compound & symmetry & system & method & remark & result \\
\hline
orthorhombic In$_{5}$PdPtSr & #44 & - & r²SCAN & - & quadrupole coupling size (Pd) 26.1 MHz; highest NQR line (Pd) 7.50 MHz \\
Ag2TeCl6 & R-3 & - & r²SCAN+rVV10 & - & energy above hull 21 meV/atom; cohesive energy 2.58 eV/atom; density 4.11 g/cm³; formation energy with spin-orbit coupling -0.716 eV/atom \\
monoclinic ITeZn & #12 & - & r²SCAN+rVV10 & - & electron mass within layers 0.55 m_e; electron density of states mass 0.73 m_e; effective density of conduction states at 300 K 1.6e+19 per cm³; distance to the next conduction band 1.03 eV; hole mass 0.50 m_e; hole mass within layers 0.37 m_e \\
orthorhombic PPdPtSr & #44 & - & r²SCAN & - & absorption of a small sphere in water (400 to 700 nm) 17 μm²/μm³; absorption of a small sphere in water (700 to 1350 nm) 9.3 μm²/μm³ \\
GaAlNAs & P-4m2 & - & GGA-PBEsol & - & lowest optical phonon at the zone centre (negative if imaginary) 70.51 cm⁻¹ \\
monoclinic AgCaSr & #12 & - & r²SCAN & - & volume 35.5 Å³ per atom \\
Fr4USe5 & I4 & - & r²SCAN+rVV10 & - & energy of formation -1.29 eV per atom \\
ZrS3 & P21/m & sheet, 1 layer & HSE06+D3 & - & cleavage energy 0.26 J/m² \\
trigonal CdCuNaS$_{2}$ & #156 & - & AM05 & - & energy of formation -0.59 eV per atom \\
tetragonal CdCuF$_{6}$Rh & #102 & - & r²SCAN shifted to the HSE06 gap & - & refractive index at 589 nm (across c) 2.21; refractive index at 589 nm (along c) 1.75 \\
triclinic Cs$_{2}$F$_{12}$KV$_{3}$ & #2 & - & HSE & - & theoretical least direct gap 3.33 eV \\
triclinic BaP$_{8}$ & #2 & silicon substituting for phosphorus (SiP), 2i Wyckoff site with reduced coordinates (0.1, 0.73, 0.96) & DD-RSH-CAM & - & transition level above valence band (+1/0) 0.46 eV; transition level below conduction band (+1/0) 1.00 eV; transition level above valence band (0/-1) 0.48 eV; transition level below conduction band (0/-1) 0.98 eV \\
Mg2PbSnS4 & P2/m & - & TASK & doubtful & mean electron mass 0.35 electron masses \\
triclinic Bi$_{6}$O$_{20}$P$_{4}$Sr & #2 & nitrogen substituting for oxygen (NO), 2i Wyckoff site with reduced coordinates (0.32, 0.91, 0.9) & r²SCAN with HSE06 band edges & further charges may be stable & transition level above valence band (+3/-1) 1.62 eV; transition level below conduction band (+3/-1) 3.31 eV \\
orthorhombic MgPtSi & #62 & - & r²SCAN & - & electrons per atom (filled shells, Pt 5d) 9.1; band centre from the Fermi level (filled shells, Pt 5d) -4.53 eV; electrons per atom (filled shells, Si 3p) 3.2; band centre from the Fermi level (filled shells, Si 3p) -4.34 eV \\
hexagonal CsS$_{2}$Y & #194 & - & HSE & - & theoretical smallest direct gap 3.783 eV \\
tetragonal Al$_{4}$La$_{2}$NiPd$_{3}$ & #115 & - & r²SCAN & - & colour CIELAB (L*) 79; colour CIELAB (a*) 3; colour CIELAB (b*) 5; colour CIELAB (C*) 6 \\
rhombohedral In$_{3}$O$_{6}$Sn & #148 & - & r²SCAN & - & permittivity at 633 nm (ε1) 0.61; permittivity at 633 nm (ε2) 0.28 \\
orthorhombic Hf$_{2}$Sc$_{6}$Zr & #38 & (102) facet & GGA-PBEsol & - & surface energy 1.56 J/m² \\
CdSnGeZnO4 & Pm & - & DD-r²SCANH & - & theoretical band gap 1.78 eV \\
C21H12OS2 & P2/c & - & DSH & - & theoretical smallest direct gap 2.414 eV \\
rhombohedral ordered Sn$_{0.6}$Ge$_{0.2}$Si$_{0.2}$ & #160 & applied [1$\bar{1}$00]–[0001] shear of +1.8% & r²SCAN & - & lowest optical phonon at the zone centre (negative if imaginary) 31.01 cm⁻¹ \\
ordered Hf$_{0.5}$Zr$_{0.5}$O$_{2}$ & #7 & titanium-yttrium pair (TiHf–YZr), ordered alloy & PBE0 & - & binding energy (positive if they attract) (Ti_Hf(0) + Y_Zr(0) → Ti_Hf–Y_Zr(0)) 0.26 eV; binding energy (positive if they attract) (Ti_Hf(0) + Y_Zr(-1) → Ti_Hf–Y_Zr(-1)) 0.14 eV; binding energy (positive if they attract) (Ti_Hf(-1) + Y_Zr(-1) → Ti_Hf–Y_Zr(-2)) -0.07 eV; binding energy (positive if they attract) (Ti_Hf(-2) + Y_Zr(-1) → Ti_Hf–Y_Zr(-3)) -0.27 eV \\
Al$_{40}$O$_{60}$ glass & - & carbon substituting for oxygen (CO) & HSE & this method missed its lab check; a learned potential made the glass; only 3 of 6 sites gave a value & standard deviation over sites of the vertical level above valence band (charge 0 to -1) 0.21 eV \\